Computed values

Compound  Space group  Method  Result
Li2P2S6  C2/m, no. 12  DFT-r2SCAN  energy above the ground-state hull 16 meV atom⁻¹; atomization energy per atom 3.44 eV per atom; ρ_calc 2.10 g/cm^3
Pa4Li3KS12  Im-3, no. 204  DFT-r2SCAN  energy above the ground-state hull 54 meV atom⁻¹; atomization energy per atom 5.02 eV per atom; ρ_calc 4.67 g/cm^3; formation energy with SOC -1.708 eV per atom
AgGa2O2(AsO4)  C2/c  DFT-r2SCAN  energy above the ground-state hull 70 meV atom⁻¹; atomization energy per atom 4.34 eV per atom; ρ_calc 5.20 g/cm^3
K2Cu2ThSe4  C2/m  r2SCAN+rVV10  energy above the ground-state hull 1 meV atom⁻¹; atomization energy per atom 4.33 eV per atom; ρ_calc 5.50 g/cm^3; formation energy with SOC -1.303 eV per atom
OsCuBaO6  C2, no. 5  DFT-r2SCAN  energy above the ground-state hull 52 meV atom⁻¹; atomization energy per atom 4.92 eV per atom; ρ_calc 6.05 g/cm^3; formation energy with SOC -1.467 eV per atom
Cu4OF6  P42/nmc, no. 137  r2SCAN+U  energy above the ground-state hull 43 meV atom⁻¹; ρ_calc 5.47 g/cm^3
C15H17N3O  P-1, no. 2  r2SCAN+rVV10  energy above the ground-state hull 157 meV atom⁻¹; atomization energy per atom 4.90 eV per atom; ρ_calc 1.40 g/cm^3
ZrBa2S4  P21/m, no. 11  r2SCAN+rVV10  energy above the ground-state hull 100 meV atom⁻¹; atomization energy per atom 5.40 eV per atom; ρ_calc 3.91 g/cm^3